DFT results

Calculations on Mn4Zn2CN in P-3m1 with r²SCAN yield a Mn 3d projected DOS at the Fermi level (states/eV per Mn atom) of 0.77, a Zn 3d projected DOS at the Fermi level (states/eV per Zn atom) of 0.015, a C 2p projected DOS at the Fermi level (states/eV per C atom) of 0.19 and a N 2p projected DOS at the Fermi level (states/eV per N atom) of 0.086.
Calculations on AgUVO6 in P21/c with r²SCAN yield a principal EFG component Vzz at the Ag site of -7.13 ×10²¹ V/m², an EFG asymmetry parameter η at the Ag site of 0.76, a principal EFG component Vzz at the U site of 83.3 ×10²¹ V/m², an EFG asymmetry parameter η at the U site of 0.35, a principal EFG component Vzz at the V site of 1.37 ×10²¹ V/m² and an EFG asymmetry parameter η at the V site of 0.21.
With r2SCAN+rVV10 shifted to the HSE06 gap, we obtain for C2H2Cu3I2N3 in P2/c a long-wavelength refractive index of 2.09, a high-frequency relative permittivity of 4.36, a refractive index at 589 nm of 2.17, a long-wavelength birefringence of 0.125, a birefringence Δn at 589 nm of 0.137 and a reciprocal dispersive power of 19.
Calculations on Ag2IrO4 in C2/m with r²SCAN yield a second-order elastic constant C11 of 171 GPa, a second-order elastic constant C12 of 80.5 GPa, a second-order elastic constant C13 of 103 GPa, a second-order elastic constant C22 of 230 GPa, a second-order elastic constant C23 of 92.4 GPa and a second-order elastic constant C33 of 195 GPa.
Calculations on Na3U2TiS6 in C2/m with r²SCAN yield a density of states at the Fermi level of 0.26 per eV per atom.
With r2SCAN with HSE06 band edges, we obtain for a vacant oxygen site in LaTa3O9 in Pnma (8d site (0.03, 0.03, 0.16), growth conditions most favorable to the defect) a formation energy (charge +2, Fermi level at VBM) of -6.52 eV and a formation energy (charge 0, Fermi level at VBM) of 0.71 eV.
With HSE06+BSE, we obtain for HfZrO4 in I-4m2 an exciton binding energy (lowest direct state) of 0.672 eV, a lowest bright exciton energy of 5.260 eV and a refractive index at λ = 589 nm from the Bethe–Salpeter equation of 2.044.
With r²SCAN, we obtain for TlZnInF6 in Imma an a-axis hole mass mh,a of 0.91 mₑ, a hole eff. mass (c direction) of 2.8 mₑ and a hole mass along the b-axis of 4.9 mₑ.
Calculations on the (110) surface of CuBiSF2 in Cmcm (7.3 Å film) with PBEsol yield a surface electron affinity of 3.61 eV.
Calculations on Sn-119 Mossbauer data on BaPbSn in P3m1 with r²SCAN yield an isomer shift (IS) at the Sn site relative to CaSnO3 or SnO2 of 2.25 mm/s, a ΔEQ(Sn) of 0.64 mm/s, a principal EFG component Vzz at the Sn site of -7.66 ×10²¹ V/m² and an EFG asymmetry parameter η at the Sn site of 0.00.
Calculations on Ce7Rh3 in P63mc with r²SCAN yield a mean atoms-in-molecules (AIM) basin volume for Ce of 26.6 Å³ and a mean atoms-in-molecules (AIM) basin volume for Rh of 27.7 Å³.
With r2SCAN+rVV10, we obtain for alpha-BeI2 in Ibam (at 300 K) an upper cut-off frequency enclosing 50% of the integrated spectral thermal conductivity κ(ω) of 53 cm⁻¹ and an upper cut-off frequency enclosing 90% of the integrated spectral thermal conductivity κ(ω) of 394 cm⁻¹.
With r²SCAN, we obtain for the Ni3Zr/a-HfSiO4 interface (remark: a learned potential made the glass; this method failed a lab check: effective work function on HfO₂) an EWF of 4.132 eV.
Calculations on N on S's site in Mg2SnS4 in Pnma (site 4c at 0.41 0.25 0.3) with r2SCAN with HSE06 band edges yield an emission bandwidth at 300 K for electron capture by a center of charge 0 of 0.51 eV.
Calculations on free carriers (electrons) in SiO2 in I-42d with HSE06 + spin-orbit coupling yield a thermoelectric power (TEP) at 900 K with doping of 1e+18 per cubic centimetre of -559 μV K⁻¹, a thermoelectric power (TEP) at 900 K with doping of 1e+19 per cubic centimetre of -362 μV K⁻¹ and a thermoelectric power (TEP) at 900 K with doping of 1e+20 per cubic centimetre of -176 μV K⁻¹.
Calculations on Cu2MgSiTe3S in Cm with r²SCAN yield a V/N of 25.2 Å³ per atom.
Calculations on Al4N2AsP in Cc with PBEsol yield a V/N of 14.9 Å³ per atom.
With r2SCAN+rVV10, we obtain for Al2AsSe4 in P4/nnc an electron effective mass of 0.68 mₑ.
Calculations on Ba2In5Al3 in P-4m2 (at a pressure of 0.5 GPa) with r²SCAN yield a cell length a of 4.820 Å, a c-axis length of 11.71 Å, a calculated density of 5.675 g/cc, an average distance from each atom to its closest neighbor of 2.972 Å, a min. Al–1NN distance of 2.724 Å and a d_max from Al to its first coordination shell of 2.793 Å.
With r²SCAN, we obtain for Ti6GeBi2 in P-62m a L* of 73, a CIELAB a* (+ red, − green) of 5, a CIE b* of 1 and a C* of 5.
Calculations on Ag2Al2TeSe3 in C2 (at 300 K) with r2SCAN+rVV10 yield a frequency at which the normalised accumulated lattice thermal conductivity for 100 nm crystallites reaches 50% of 38 cm⁻¹ and a frequency at which the normalised accumulated lattice thermal conductivity for 100 nm crystallites reaches 90% of 131 cm⁻¹.
Calculations on Li3AsSe4 in P-43m with SevenNet-0 (machine-learned potential) yield a lowest ω_opt(Γ) (< 0 if imaginary) of 59.12 cm⁻¹.
Calculations on Y2Zn4Al3 in Cmce with r²SCAN yield a minimum Zn–Al interatomic distance of 2.55 Å and a minimum Y–Zn interatomic distance of 3.07 Å.
With r²SCAN, we obtain for V3CrAl in C2/m a mean atoms-in-molecules (AIM) basin volume for V of 13.0 Å³, a mean atoms-in-molecules (AIM) basin volume for Cr of 14.9 Å³ and a mean atoms-in-molecules (AIM) basin volume for Al of 14.6 Å³.
With r²SCAN, we obtain for NbVGeC in P-3m1 an EFG asymmetry parameter η at the Ge site of 0.00, a Ge NQCC (absolute value) of 74.8 MHz and a frequency of the uppermost Ge NQR line of 12.5 MHz.
With r2SCAN with HSE06 band edges, we obtain for the W3Pd/a-ZrO2 interface (remark: a learned potential made the glass; doubtful) a barrier height ΦBp of 3.796 eV.
Calculations on ScTi2S4 in C2/m with r²SCAN yield a net magnetic moment μ of 0.00 μB per atom.
With r²SCAN, we obtain for CaGaAl in Pnma a principal EFG component Vzz at the Ca site of 0.87 ×10²¹ V/m², an EFG asymmetry parameter η at the Ca site of 0.18, a Ca NQCC (absolute value) of 0.854 MHz, a frequency of the uppermost Ca NQR line of 0.182 MHz, a principal EFG component Vzz at the Ga site of 1.66 ×10²¹ V/m² and an EFG asymmetry parameter η at the Ga site of 0.20.
With r²SCAN, we obtain for Sc2CoAl4Ge2 in I4/mmm a mean atoms-in-molecules (AIM) basin volume for Sc of 11.9 Å³, a mean atoms-in-molecules (AIM) basin volume for Co of 32.4 Å³, a mean atoms-in-molecules (AIM) basin volume for Al of 8.5 Å³ and a mean atoms-in-molecules (AIM) basin volume for Ge of 30.4 Å³.
Calculations on Al vacancy in ZnAlON in Pmc21 (in equilibrium with the phases into which the crystal would decompose) with r2SCAN with HSE06 band edges (remark: further charges may be stable) yield a formation energy (charge -3, Fermi level at VBM) of 11.93 eV.
Calculations on MgGa2GeN4 in I-42m with r²SCAN yield a ∂Eg/∂p of 39.8 meV/GPa, a computed bandgap volume deformation potential αV of -7.20 eV, a computed rate of change of the minimum vertical gap with the natural logarithm of volume of -7.20 eV and a bulk modulus of 181 GPa.
With HISS, we obtain for cadmium replacing aluminum in CaAl2B2O7 in R32 (on 1 of 8 sublattice sites) (remark: doubtful: the cell isn't fully relaxed) a computed maximum gap around the Fermi energy of 3.683 eV, a computed energy separation between the highest filled and lowest empty states of 3.117 eV, a total magnetic moment per cell of 1 μB and a maximum atom-resolved spin moment of 0.788 μB.